DFT results

r2SCAN predicts that hexagonal HfZrBiAs (hafnium zirconium bismuth arsenide) [P63mc] has an electric field gradient (EFG) V_zz at hafnium nuclei of -5.15 ×10²¹ V/m², an asymmetry parameter of the electric field gradient at Hf of 0.00, an absolute value of the nuclear quadrupole coupling constant of hafnium of 420 MHz, a position of the highest-frequency peak in the hafnium NQR spectrum of 89.9 MHz, an electric field gradient (EFG) V_zz at zirconium nuclei of -1.78 ×10²¹ V/m² and an asymmetry parameter of the electric field gradient at Zr of 0.00.
r2SCAN gives La2ZnRhO6 [P21/c] an electric field gradient (EFG) V_zz at lanthanum nuclei of -10.0 ×10²¹ V/m², an asymmetry parameter of the electric field gradient at La of 0.61, an absolute value of the nuclear quadrupole coupling constant of lanthanum of 49.8 MHz, a position of the highest-frequency peak in the lanthanum NQR spectrum of 10.3 MHz, an electric field gradient (EFG) V_zz at zinc nuclei of 1.43 ×10²¹ V/m² and an asymmetry parameter of the electric field gradient at Zn of 0.74.
r2SCAN+rVV10 predicts that trigonal F2 Hg1 O6 S2 [P-3] has an electric field gradient (EFG) V_zz at sulfur nuclei of 8.74 ×10²¹ V/m², an asymmetry parameter of the electric field gradient at S of 0.00, an absolute value of the nuclear quadrupole coupling constant of sulfur of 14.7 MHz, a position of the highest-frequency peak in the sulfur NQR spectrum of 7.33 MHz, an electric field gradient (EFG) V_zz at oxygen nuclei of 13.3 ×10²¹ V/m² and an asymmetry parameter of the electric field gradient at O of 0.22.
r2SCAN gives Ta4Mn2Si5 [Ibam] an electric field gradient (EFG) V_zz at manganese nuclei of -5.22 ×10²¹ V/m², an asymmetry parameter of the electric field gradient at Mn of 0.72, an absolute value of the nuclear quadrupole coupling constant of manganese of 41.7 MHz and a position of the highest-frequency peak in the manganese NQR spectrum of 11.6 MHz.
r2SCAN gives Y3Pt4Ga2 [C2/m] an electric field gradient (EFG) V_zz at gallium nuclei of 9.84 ×10²¹ V/m², an asymmetry parameter of the electric field gradient at Ga of 0.19, an absolute value of the nuclear quadrupole coupling constant of gallium of 40.7 MHz and a position of the highest-frequency peak in the gallium NQR spectrum of 20.5 MHz.
r2SCAN predicts that VFeRh2 [P4/mmm] has an electric field gradient (EFG) V_zz at rhodium nuclei of -5.00 ×10²¹ V/m² and an asymmetry parameter of the electric field gradient at Rh of 0.81.
r2SCAN predicts that thomsenolite (NaCaAlF6·H2O) has an electric field gradient (EFG) V_zz at sodium nuclei of 0.83 ×10²¹ V/m², an asymmetry parameter of the electric field gradient at Na of 0.57, an absolute value of the nuclear quadrupole coupling constant of sodium of 2.08 MHz, a position of the highest-frequency peak in the sodium NQR spectrum of 1.10 MHz, an electric field gradient (EFG) V_zz at calcium nuclei of 0.64 ×10²¹ V/m² and an asymmetry parameter of the electric field gradient at Ca of 0.90.
r2SCAN predicts that rhombohedral intermetallic Mg4Pd2PtAu [R-3m] has an electric field gradient (EFG) V_zz at palladium nuclei of 0.07 ×10²¹ V/m², an asymmetry parameter of the electric field gradient at Pd of 0.00, an absolute value of the nuclear quadrupole coupling constant of palladium of 1.07 MHz and a position of the highest-frequency peak in the palladium NQR spectrum of 0.321 MHz.